Q: What does a learned potential give for a-Si26.5Sr12.5O52.5N8.6?
A: The specific mass is 3.175 g/cm3, the total atomic number density is 68.432 atoms/nm³ and the coordination number averaged over all cations is 4.914.

Q: What does HSE06 give for CuFe4Ta5 in P4/mmm, no. 123?
A: The DOS within ~0.2 eV of E_F is 0.544 states/eV per atom, the spin polarisation near the Fermi level is 15.17 % and the maximum site-projected spin moment is 2.539 μB.

Q: What does r2SCAN give for RhSr2C2 in P-3m1, no. 164?
A: The net magnetization is 0.03 Bohr magnetons per atom.

Q: What does r2SCAN give for D024 Pd3Zr?
A: The phonon energy ħω below which 50% of the resistivity ρ(77 K) arises is 16 meV.

Task: estimate the r2SCAN result for NiCaAs in P6_3/mmc, no. 194.
Answer: width of the hyperbolic frequency range 0.34 eV and avg. Im ε_inter for λ from 800 to 2500 nm 14

Q: What does r2SCAN give for Au4InBiSb2 in I4/mmm?
A: The bismuth 6s occupation number per atom is 1.9, the mean energy of the filled bismuth 6s states measured from the Fermi level is -11.01 eV, the bismuth 6p occupation number per atom is 3.2, the mean energy of the filled bismuth 6p states measured from the Fermi level is -3.26 eV, the antimony 5s occupation number per atom is 1.8 and the mean energy of the filled antimony 5s states measured from the Fermi level is -9.21 eV.

Q: What does r2SCAN+rVV10 give for rock-salt MnTe in Fm-3m?
A: The elastic modulus c11 is 117 GPa, the elastic modulus c12 is 28.9 GPa and the elastic modulus c44 is 30.7 GPa.

Q: What does r2SCAN give for HfTl2Si2O7 in P2_1/m, no. 11?
A: The electric field gradient V_zz at Hf is 7.83 ×10²¹ V/m², the hafnium electric field gradient (EFG) asymmetry parameter is 0.00, the absolute value of eQV_zz/h at the hafnium nucleus is 638 MHz and the highest ν_NQR(Hf) is 137 MHz.

Task: estimate the r2SCAN result for spinel MgGa2O4 in Fd-3m.
Answer: Mg RMS displacement per axis at 298 K 0.067 Å, Ga RMS displacement per axis at 298 K 0.061 Å and O RMS displacement per axis at 298 K 0.067 Å

Q: What does PBEsol give for ZrTi3Re4 in Im-3m?
A: The K_0 is 234 GPa.

Q: What does r2SCAN give for Ni3MgB2 in P6_422, no. 181?
A: The calculated bandgap energy is 0.00 eV.

Task: estimate the HSE06 result for Li2PrCoH8 in P-3m1 (remark: 4f levels left out).
Answer: calculated bandgap energy 2.15 eV

Q: What does r2SCAN give for CoRhSe4 in P21/c?
A: The magnetic moment on the cobalt atom is 1.65 μB and the magnetic moment on the rhodium atom is 0.16 μB.

Q: What does r2SCAN give for Ca2AgAu2 in P4/mbm?
A: The 450 nm reflectance is 56 %, the 550 nm reflectance is 69 %, the 633 nm reflectance is 70 % and the 650 nm reflectance is 69 %.

Q: What does r2SCAN+rVV10 give for Bi2AcRb3Se6 in C2/m, no. 12?
A: The m_e* is 0.73 m0.

Task: estimate the r2SCAN result for Ga12PdSc4 in Im-3m, no. 229.
Answer: 450 nm reflectance 60 %, 550 nm reflectance 59 %, 633 nm reflectance 61 % and 650 nm reflectance 61 %

Task: estimate the r2SCAN+rVV10 result for PbCd2As2 in P-3m1, no. 164.
Answer: mean energy of the filled arsenic 4s states measured from the Fermi level -10.86 eV, arsenic 4p occupation number per atom 4.3 and mean energy of the filled arsenic 4p states measured from the Fermi level -2.67 eV

Task: estimate the r2SCAN+rVV10 result for AgGaCl5 in C2/c.
Answer: formation energy -1.03 eV atom⁻¹

Q: What does r2SCAN give for stillwellite-type NdSiBO5 in P3_1, no. 144?
A: The phononic thermal conductivity κ_ph parallel to the crystallographic a axis at 300 K from the BTE at the r2SCAN level is 3.79 W m-1 K-1, the κ_L along b at 300 K (r2SCAN, phonon BTE) is 3.79 W m-1 K-1, the r2SCAN BTE lattice thermal conductivity along c at 300 K is 6.14 W m-1 K-1, the Λ at κ_cum/κ_L = 0.5 (r2SCAN phonon BTE, 300 K) is 51.3 nm, the Tr(κ_L)/3 of the isotopically pure material at 300 K (BTE, r2SCAN functional) is 4.62 W m-1 K-1 and the 4ph scattering rate Γ_4ph normalised by the total rate for heat-carrying modes at 300 K (BTE with r2SCAN force constants) is 4.7 %.

Q: What does HSE06 give for Sr10O25P6 in P3, no. 143?
A: The calculated bandgap energy is 4.26 eV.

Task: estimate the PBEsol result for Hg4Sn4PNAs6 in P1 (remark: doubtful: the result may have an error that comes from the set-up or the analysis).
Answer: mean radius of the first coordination shell around the mercury site 2.542 Å

Task: estimate the r2SCAN with HSE06 band edges result for Pr on the La site in Ag2La2O2TeSe in P4mm, no. 99 (site 1b at 0.5 0.5 0.6, in the growth that favours it most).
Answer: defect formation energy at mid-gap 0.06 eV

Task: estimate the r2SCAN+U result for InCuNa2F7 in Pnma, no. 62.
Answer: absolute value of eQV_zz/h at the indium nucleus 150 MHz and highest ν_NQR(In) 24.1 MHz

Q: What does r2SCAN+D4 give for laitakarite (Bi4Se3) in R-3m, no. 166?
A: The K_0 is 35 GPa.

Task: estimate the r2SCAN+DMFT at 600 K with a fixed double counting result for AlFe3Mg2 in R-3m, no. 166.
Answer: visible light transmittance of a 10 nm metal film (DMFT) 25 %, band gap in the paramagnetic state (DMFT optics) 0.0 eV, ∫σ_DMFT(ω)dω/∫σ_band(ω)dω for ħω below 0.5 eV 90 %, absorption coefficient at a wavelength of 5000 nm from dynamical mean-field theory 27.0 per μm, reflectance at a wavelength of 5000 nm from dynamical mean-field theory 83 % and flat-surface solar absorptivity calculated by DMFT 39.1 %

Q: What does r2SCAN give for WFe14Al in P4/mmm?
A: The volumetric mass density is 8.57 g/cm3.

Q: What does r2SCAN give for InCsP2O7 in P2_1/c, no. 14?
A: The static dielectric constant is 6.5.

Task: estimate the LDA result for Sc2Sr3O5S in P4/mmm, no. 123 (remark: doubtful).
Answer: hole eff. mass (directional harmonic avg.) 0.942 m0

Q: What does r2SCAN with HSE06 band edges give for F on O's site in Ba4Sb6O19 in I23 (site 2a at 0 0 0, in the growth that favours it most) (remark: further charges may be stable)?
A: The charge-state +1 formation energy (E_F at the VB maximum) is -2.79 eV and the charge-state 0 formation energy (E_F at the VB maximum) is -0.07 eV.

Task: estimate the r2SCAN result for Cs2LiCo(CN)6 in Fm-3m.
Answer: modulus of rigidity 8.4 GPa, E 22.9 GPa, Poisson's ratio 0.37, volumetric mass density 2.83 g/cm3, bulk modulus of elasticity 28.5 GPa and universal anisotropy index (5G_V/G_R + K_V/K_R − 6) 2.1

Q: What does r2SCAN give for Cu5MnGe2 in P4/mmm, no. 123?
A: The modulus of rigidity is 42.7 GPa, the E is 115 GPa, the Poisson's ratio is 0.35, the volumetric mass density is 8.43 g/cm3, the bulk modulus of elasticity is 127 GPa and the universal anisotropy index (5G_V/G_R + K_V/K_R − 6) is 0.23.

Q: What does r2SCAN+U shifted to the HSE06 gap give for FeMg2SbO6 in R3, no. 146?
A: The RI (long-wavelength limit) is 1.95, the ε_∞ is 3.78, the refractive index n (λ = 589 nm) is 2.00, the double refraction at long wavelengths is 0.022, the Δn(589 nm) is 0.022 and the V_d is 25.